Simulation summary

- C5 Zr8 [R-3m]: DFT (r2SCAN) avg. Im ε_inter for λ from 800 to 2500 nm 28
- BaPd12Ge6 [R-3m]: DFT (r2SCAN) avg. Im ε_inter for λ from 800 to 2500 nm 32
- ZrAu4In [Cmmm]: DFT (r2SCAN) avg. Im ε_inter for λ from 800 to 2500 nm 28
- La2NiPt3P4 [P-4m2]: DFT (r2SCAN) avg. Im ε_inter for λ from 800 to 2500 nm 27
- Ga2 Pd2 Pt1 Rh1 [Pmc2_1]: DFT (r2SCAN) avg. Im ε_inter for λ from 800 to 2500 nm 48
- Ta2Ni3Al [P63/mmc]: DFT (r2SCAN) avg. Im ε_inter for λ from 800 to 2500 nm 47
- Sr2Au3SnGe4 [P-4m2]: DFT (r2SCAN) avg. Im ε_inter for λ from 800 to 2500 nm 43
- Al1 B4 Sc1 [Pbam]: DFT (r2SCAN) avg. Im ε_inter for λ from 800 to 2500 nm 30
- Au1 Ge2 In3 Yb3 [P-62m]: DFT (r2SCAN) avg. Im ε_inter for λ from 800 to 2500 nm 30
- Na1 Rh6 Si4 [P-6m2]: DFT (r2SCAN) avg. Im ε_inter for λ from 800 to 2500 nm 32
- Sc3CoSn [P63/mmc]: DFT (r2SCAN) avg. Im ε_inter for λ from 800 to 2500 nm 27
- Eu3 Li1 O4 [Pnma]: DFT (r2SCAN) avg. Im ε_inter for λ from 800 to 2500 nm 2.0
- Al4 La3 [Immm]: DFT (r2SCAN) avg. Im ε_inter for λ from 800 to 2500 nm 31
- GdRhPt [Imma]: DFT (r2SCAN) avg. Im ε_inter for λ from 800 to 2500 nm 39
- Ag5 Nb1 Pd6 [Cmmm]: DFT (r2SCAN) avg. Im ε_inter for λ from 800 to 2500 nm 36
- Ba1 Ge2 Ru2 [I4/mmm]: DFT (r2SCAN) avg. Im ε_inter for λ from 800 to 2500 nm 19
- Co1 Fe2 [P4/mmm]: DFT (r2SCAN) avg. Im ε_inter for λ from 800 to 2500 nm 23
- B2 Ba1 Ir1 Rh1 [I-4m2]: DFT (r2SCAN) avg. Im ε_inter for λ from 800 to 2500 nm 16
- Au5 Ca1 Pd1 [I-4m2]: DFT (r2SCAN) avg. Im ε_inter for λ from 800 to 2500 nm 36
- Mg1 Pt1 Rh1 [Imma]: DFT (r2SCAN) avg. Im ε_inter for λ from 800 to 2500 nm 61
- Hf1 Pt9 Sn2 [P4/mmm]: DFT (r2SCAN) avg. Im ε_inter for λ from 800 to 2500 nm 26
- As2 C2 Ti3 V1 [P3m1]: DFT (r2SCAN) avg. Im ε_inter for λ from 800 to 2500 nm 37
- Ga1 Pd5 Si1 [P4/mmm]: DFT (r2SCAN) avg. Im ε_inter for λ from 800 to 2500 nm 27
- Co2 Hf3 Rh1 [Cmmm]: DFT (r2SCAN) avg. Im ε_inter for λ from 800 to 2500 nm 27